Computed values

crystal	space group	system	lab value	method	remark	result
Sc6Zr3In	P21/m	-	-	DFT (r2SCAN)	-	number of electrons in occupied 5p states per In atom 2.7; mean energy of the filled indium 5p states measured from the Fermi level -2.09 eV
monoclinic Pt2GeBi3	No. 6	-	-	r2SCAN+rVV10	-	stiffness matrix element C44 29.2 GPa; stiffness matrix element C55 58.5 GPa; stiffness matrix element C66 45.5 GPa; stiffness matrix element C15 -5.3 GPa; stiffness matrix element C25 3.1 GPa; stiffness matrix element C35 -8.0 GPa
monoclinic Ta2PtSe4S2	No. 12	-	-	r2SCAN+rVV10	-	ΔH_f -0.84 eV atom⁻¹
orthorhombic YAuAl4	No. 63	-	-	DFT (r2SCAN)	-	minimum Au–Al interatomic distance 2.52 Å; shortest Al–Al bond length 2.68 Å; minimum Y–Al interatomic distance 2.89 Å
rhombohedral Pd2CuSn4	No. 166	-	-	DFT (r2SCAN)	-	minimum Pd–Cu interatomic distance 2.60 Å; minimum Pd–Sn interatomic distance 2.69 Å; minimum Cu–Sn interatomic distance 2.78 Å
trigonal AcPaPt2Ge2	No. 164	-	-	DFT (r2SCAN)	-	electric field gradient V_zz at Ac -18.1 ×10²¹ V/m²; asymmetry parameter of the electric field gradient at Ac 0.00; asymmetry parameter of the electric field gradient at Ge 0.00
orthorhombic U2O2Cl5	No. 65	-	-	r2SCAN+U	-	ratio of bulk to shear moduli (K/G) 2.50; compressional wave velocity 3.97 km s⁻¹; shear wave velocity 2.02 km s⁻¹; average acoustic velocity 2.27 km s⁻¹; Debye characteristic temperature 225 K; minimum lattice thermal conductivity 0.50 W/(m·K)
MnAlF5	Immm	-	MnAlF5 (Ama2): Néel temperature 2.35 K (neutron diffraction); MnAlF5 (phase not stated): Curie-Weiss temperature -6 K (magnetic susceptibility)	r2SCAN+U	-	AFM ordering temperature (T_N) 0.65 K; mean-field estimate of the ordering temperature 4.8 K; θ_CW -6.0 K; magnon energy bandwidth 0.55 meV; spin-wave velocity v_sw (maximum) 0.28 km s⁻¹
orthorhombic YCuSe2	No. 62	-	-	DFT (r2SCAN)	-	number of electrons in occupied 4d states per Y atom 1.8; number of electrons in occupied 3d states per Cu atom 9.8; mean energy of the filled copper 3d states measured from the valence band edge -1.91 eV; number of electrons in occupied 4p states per Se atom 4.8; mean energy of the filled selenium 4p states measured from the valence band edge -3.04 eV
triclinic MnSnF4	No. 2	-	-	r2SCAN+U	without LO-TO splitting	highest Γ-point phonon frequency 452 1/cm
tetragonal MgTa4Ir5	No. 123	-	-	DFT (r2SCAN)	-	N(E_F) including spin-orbit coupling 0.76 per eV per atom; cohesion energy calculated with SO coupling 6.99 eV atom⁻¹
trigonal Ba2YV2F11	No. 145	-	-	r2SCAN+U	-	average net Bader charge per Ba atom 1.74 e; average net Bader charge per Y atom 2.38 e; average net Bader charge per V atom 1.61 e; average net Bader charge per F atom -0.83 e
C10H9N3	P-1	at 1.5 GPa	-	optB88-vdW	doubtful	CBM effective mass 6.26 m_0
orthorhombic Ba2PdGe3	No. 69	-	-	DFT (r2SCAN)	-	reflectance trough wavelength 660 nm; reflectance at the dip 35 %
alpha-alumina	-	negative charge carriers (e⁻)	-	PBEsol on HSE06 bands	-	ħω_max 113 meV
SrMg5O6	C2/m	-	-	hybrid DFT (HSE06)	-	calculated E_gap 5.65 eV
ZrFe5	P6/mmm	-	-	DFT (r2SCAN)	-	electric field gradient V_zz at Zr 9.98 ×10²¹ V/m²; asymmetry parameter of the electric field gradient at Zr 0.00; absolute value of the nuclear quadrupole coupling constant of zirconium 42.5 MHz; highest ν_NQR(Zr) 12.7 MHz
orthorhombic V2CrSi6	No. 21	+2% (100) biaxial strain	-	DFT (r2SCAN)	-	density of states N(E) averaged over approximately E_F ± 0.2 eV 0.578 states/eV per atom; mean in-plane normal stress in the tension-positive convention 9.007 GPa
trigonal Gd2CBr2	No. 164	-	-	r2SCAN+rVV10 shifted to the HSE06 gap	-	n_o(589 nm) 2.51; refractive index n_c at 589 nm 2.73
monoclinic AcBrCl2	No. 6	-	-	r2SCAN+rVV10 shifted to the HSE06 gap	-	index of refraction at 589 nm along a principal axis tilted 24° from a 1.90; principal refractive index at 589 nm (axis inclined 53° to c) 1.91; index of refraction for b-polarized light (589 nm) 1.94
NiAs-type CrSe	P63/mmc	-	-	DFT (r2SCAN)	-	imaginary part of the dielectric constant due to interband transitions at 3 eV 2.8; imaginary part of the dielectric constant due to interband transitions at 5 eV 9.3
monoclinic In4S2Se3Te	No. 6	under 4.5 GPa	-	HSE06+D3(BJ)	-	onset energy of strong light absorption (abs. coeff. 10/μm) 2.241 eV; reflectance at 589 nm 30.76 %; optical constant n at 589 nm 3.440; optical extinction coefficient at a wavelength of 589 nm 0.397; optical constant n at 193 nm 2.060; optical extinction coefficient at a wavelength of 193 nm 2.165
orthorhombic aluminum tetraoxycarbide	No. 36	applied [010]–[100] shear of +2.25%	-	DFT-PBEsol	-	CBM effective mass 0.38 m_0
CsMg3ZnP3	Pmm2	-	-	DFT (r2SCAN)	-	E_above_hull 7 meV per atom; cohesive energy E_c 2.90 eV atom⁻¹; density 3.12 g/cm³
Dy2Pt2Pb	P4/mbm	-	-	DFT (r2SCAN)	-	shear elastic modulus 39 GPa; Young's modulus E 105 GPa
tetragonal ZnBeSi2N4	No. 82	free holes	-	HSE06 with spin–orbit coupling	-	max. power factor/τ (T = 300 K) 27 ×10¹⁰ W/(m K² s); max. power factor/τ (T = 600 K) 61 ×10¹⁰ W/(m K² s); max. power factor/τ (T = 900 K) 76 ×10¹⁰ W/(m K² s)
In2S3	Cc	(010) surface, ending in InS2 over InS	-	r2SCAN+rVV10	-	outward relaxation of surface In atoms relative to the slab center -0.37 Å
tetragonal Ta5V	No. 123	-	-	PET-OMat-S (machine-learned potential)	-	lowest ω_opt(Γ) (< 0 if imaginary) 46.68 1/cm
WMoS4	P-6m2	at 600 K	-	r2SCAN+rVV10	-	median velocity of phonons carrying heat along the worst-conducting direction 1.5 km s⁻¹; median phonon lifetime (heat-carrying modes, minimum-κ direction) 36 ps
tetragonal TaPt5Cu2	No. 139	-	-	DFT (r2SCAN)	metallic, and in good metals electrons carry most of the heat	ratio of bulk to shear moduli (K/G) 2.69; compressional wave velocity 4.43 km s⁻¹; shear wave velocity 2.21 km s⁻¹; average acoustic velocity 2.48 km s⁻¹; Debye characteristic temperature 302 K; minimum lattice thermal conductivity 0.83 W/(m·K)
orthorhombic TaNbNi	No. 46	-	-	DFT (r2SCAN)	-	imaginary part of the dielectric constant due to interband transitions at 0.5 eV 82; imaginary part of the dielectric constant due to interband transitions at 0.75 eV 69; imaginary part of the dielectric constant due to interband transitions at 1 eV 55; imaginary part of the dielectric constant due to interband transitions at 1.25 eV 43; imaginary part of the dielectric constant due to interband transitions at 1.5 eV 37; imaginary part of the dielectric constant due to interband transitions at 2 eV 26
triclinic lithium nitridoferrate(II)	No. 2	-	-	DFT (r2SCAN)	-	stiffness matrix element C24 -3.0 GPa; stiffness matrix element C25 -1.3 GPa; stiffness matrix element C26 -12.2 GPa; stiffness matrix element C34 -1.0 GPa; stiffness matrix element C35 17.8 GPa; stiffness matrix element C36 -2.7 GPa